{"compound": "Ir6LaGe4", "space_group": "P-6m2", "system": "iridium-193 Mössbauer spectra", "method": "r2SCAN meta-GGA", "average isomer shift relative to Ir metal [mm/s]": -1.06}
{"compound": "WAl2Ba3O9", "space_group": "P-3m1", "method": "r2SCAN+D3(BJ)", "remark": "doubtful", "directionally averaged hole effective mass (harmonic mean) [m0]": 1.337}
{"compound": "amorphous In60Al40 oxide", "method": "r2SCAN+rVV10", "remark": "a learned potential made the glass", "density (d) [g/cm3]": 5.531, "Young's modulus [GPa]": 117, "average cation coordination number": 5.12, "average bond length d_avg [angstrom]": 2.031, "energy of formation from the elements [eV atom⁻¹]": -2.35}
{"compound": "Sn2NbTi3", "space_group": "P-3m1", "method": "r2SCAN meta-GGA", "volume scaling exponent of the magnetic moment": 8.39, "hydrostatic bulk modulus [GPa]": 127}
{"compound": "Al2YLa2", "space_group": "Immm", "method": "r2SCAN meta-GGA", "La 5d partial density of states at the Fermi level per eV per La atom": 0.71, "La 4f partial density of states at the Fermi level per eV per La atom": 0.065, "Y 4d partial density of states at the Fermi level per eV per Y atom": 0.59, "Al 3p partial density of states at the Fermi level per eV per Al atom": 0.27}
{"compound": "Rb3Ba2RuO6", "space_group": "C2/m", "method": "r2SCAN meta-GGA", "heat of formation [eV atom⁻¹]": -1.87}
{"compound": "beta-TiBr3", "system": "evaluated at temperature T = 600 K", "method": "r2SCAN+U+rVV10", "c-axis phonon thermal conductivity kph [W m-1 K-1]": 4.1}
{"compound": "YTb3K4S8", "space_group": "R-3m", "method": "HSE06 hybrid DFT", "remark": "4f levels left out", "computed band gap Eg [eV]": 3.22}
{"compound": "Co3O2F4", "space_group": "P21/c", "method": "r2SCAN+U", "mean atoms-in-molecules (AIM) basin volume for Co [Å^3]": 8.2, "mean atoms-in-molecules (AIM) basin volume for O [Å^3]": 12.5, "mean atoms-in-molecules (AIM) basin volume for F [Å^3]": 11.9}
{"compound": "ZrBiCuS4", "space_group": "Imma", "system": "at a pressure of 2 GPa", "method": "M06", "computed band gap Eg [eV]": 1.54}
{"compound": "ordered Cd0.2Mg0.6Zn0.2S0.4Te0.6", "space_group": "Cm", "system": "-0.8% (001) biaxial strain", "method": "DFT (PBEsol)", "mean atomic volume [Å³ per atom]": 27.7}
{"compound": "Mg3Ca5", "space_group": "P4/mmm", "method": "r2SCAN meta-GGA", "interband contribution to ε2 at 3 eV": 5.0, "interband contribution to ε2 at 5 eV": 2.3}
{"compound": "Cs2AgCmBr6", "space_group": "Fm-3m", "method": "r2SCAN+rVV10", "computed Eg (with SOC) [eV]": 2.65}
{"compound": "YbPtGa", "space_group": "Pnma", "method": "r2SCAN meta-GGA", "heat of formation [eV atom⁻¹]": -1.11}
{"compound": "Rh6LaGeSb3", "space_group": "P-6m2", "method": "r2SCAN meta-GGA", "N(EF) [per eV per atom]": 0.55}
{"compound": "NbLaNaKO5", "space_group": "P4/nmm", "system": "Mg-for-La substitution (Mg(La))", "method": "r2SCAN with HSE06 band edges", "remark": "further charges may be stable", "number of unpaired electrons per defect of charge +1": 0.00, "number of unpaired electrons per defect of charge 0": 1, "number of unpaired electrons per defect of charge -1": 0.00}
{"compound": "ordered ZnTe0.5Se0.5", "space_group": "R3m", "method": "r2SCAN+rVV10", "pressure derivative of the highest mode frequency [cm-1/GPa]": 6.0, "γi of the highest-frequency mode": 1.64, "lowest mode Grüneisen parameter γi, excluding modes below 50 cm-1": 0.6, "B [GPa]": 58}
{"compound": "YB4", "space_group": "P4/mbm", "method": "revTPSS", "heat of formation [eV atom⁻¹]": -0.65, "measured": "formation enthalpy = -261.7 kJ/mol (UB4 type, 298 K, reaction calorimetry with Pt)"}
{"compound": "Co4LaBaP4", "space_group": "P4/mmm", "method": "r2SCAN with spin–orbit coupling", "magneto-crystalline anisotropy energy density K_MCA [MJ/m³]": -0.76, "magnetocrystalline anisotropy energy [meV per magnetic atom]": -0.20}
{"compound": "MgCdS2", "space_group": "Pna21", "method": "r2SCAN meta-GGA", "maximum squared thickness-shear coupling factor [%]": 6.5, "largest effective e31 of a substrate-clamped film [C m⁻²]": 0.48, "largest energy harvesting figure of merit e31,f²/ε [GPa]": 3.2}
{"compound": "amorphous Bi63Pb24Zn13 oxide", "method": "r2SCAN+rVV10", "remark": "a learned potential made the glass; the cells have voids", "minimum thermal conductivity at room temperature (Cahill-Pohl model) [W m-1 K-1]": 0.37, "Cahill-Pohl minimum thermal conductivity at high temperature [W m-1 K-1]": 0.38, "longitudinal wave velocity [km s⁻¹]": 2.33, "shear wave speed [km s⁻¹]": 1.26}
{"compound": "V4FeNiO12", "space_group": "C2", "method": "r2SCAN+U", "magnetic moment per atom [μB per atom]": 0.33}
{"compound": "AgAu2Zn6", "space_group": "C2/m", "method": "r2SCAN meta-GGA", "N(EF) [per eV per atom]": 0.22}
{"compound": "Pt3Ir4Hf4Sc3Sb7", "space_group": "Imm2", "method": "r2SCAN meta-GGA", "theoretical density [g/cm3]": 11.48, "decomposition energy ΔEd (compound minus competing phases) [meV atom⁻¹]": 6, "cohesion energy [eV atom⁻¹]": 5.95}